{"compound": "Zn₂GeSiN₄", "space_group": "I-42m", "system": "neutral vacant Si site (Va_Si), 40-atom supercell", "method": "DFT (r2SCAN)", "net spin magnetisation per cell [Bohr magnetons]": 4, "largest atomic spin magnetic moment [Bohr magnetons]": 0.634}
{"compound": "SnCdPb₂Se₂S₂", "space_group": "Pm", "system": "biaxially strained by +1.6% in the (100) plane", "method": "DFT (r2SCAN)", "strain energy [meV per atom]": 2.445, "average in-plane stress (σxx + σyy)/2 (tensile > 0) [GPa]": 0.897}
{"compound": "Sr2LaCu", "space_group": "P4mm", "system": "on the lattice of Ca2LaCu", "method": "hybrid DFT (HSE06)", "N(E) within ~0.2 eV of EF [states/eV per atom]": 1.004, "Fermi-surface average of vF [10⁵ m/s]": 2.427}
{"compound": "SmPbNaO₄", "space_group": "P4₁22", "method": "hybrid DFT (HSE06)", "ρ_calc [g/cm3]": 6.54, "energy relative to competing phases [meV per atom]": 91}
{"compound": "HfAg₃CsS₄", "space_group": "P-43m", "method": "hybrid DFT (HSE06)", "computed lowest direct bandgap [eV]": 3.23, "computed Eg^SOC [eV]": 2.33, "computed lowest direct bandgap including spin-orbit interaction [eV]": 3.17}
{"compound": "(111) Ni₆BSn₂ surface", "space_group": "Fm-3m", "system": "8.7 Å thick", "method": "hybrid DFT (HSE06)", "WF [eV]": 4.8}
{"compound": "chalcopyrite MgSiP₂", "method": "DFT (r2SCAN)", "harmonic mean of the directional hole effective masses [m_e]": 0.370}
{"compound": "CoSbS", "space_group": "P2₁3", "system": "interstitial Cu atom (Cuᵢ)", "method": "the study of a defect (r2SCAN, against HSE06's band edges)", "E_form (mid-gap Fermi level, growth conditions favoring the defect) [eV]": 3.02, "energy to form the interstitial from its elemental reservoir at a mid-gap Fermi level [eV]": 2.61}
{"compound": "LaSc8", "space_group": "I4/mmm", "method": "DFT (r2SCAN)", "shortest Sc–Sc bond length [angstrom]": 3.09, "nearest-neighbour La–Sc distance [angstrom]": 3.37}
{"compound": "Rh₂RuTi₃", "space_group": "P4/mmm", "method": "DFT-PBEsol", "remark": "without LO-TO splitting", "maximum zone-center phonon frequency (no LO-TO splitting) [1/cm]": 276}
{"compound": "2H-InAgO₂", "system": "p-type carriers", "method": "r2SCAN+SOC", "remark": "The undoped crystal's own electrons and holes change the coefficient by 10 μV/K or more up to 10¹⁸ per cm³ at 600 K and up to 10¹⁹ at 900 K, and the second set's often at heavier doping and lower temperature too. Those values, of which some even have their sign reversed, hang on the gap, and on giving electrons and holes the same relaxation time. r2SCAN usually makes a gap too narrow. HSE06 gives these bands a gap of 1.64 eV", "maximum power factor per unit relaxation time (PF/τ) at 300 K [×10¹⁰ W/(m K² s)]": 49, "maximum power factor per unit relaxation time (PF/τ) at 600 K [×10¹⁰ W/(m K² s)]": 79, "maximum power factor per unit relaxation time (PF/τ) at 900 K [×10¹⁰ W/(m K² s)]": 97}
{"compound": "zinc-blende GaP", "method": "DFT-PBE", "longitudinal sound velocity [km s⁻¹]": 6.02, "transverse elastic wave velocity [km s⁻¹]": 3.58, "Debye temperature TD [K]": 426, "measured": "longitudinal speed of sound = 6.32 km/s (298 K), transverse speed of sound = 3.75 km/s, Debye temperature = 460 K (cubic)"}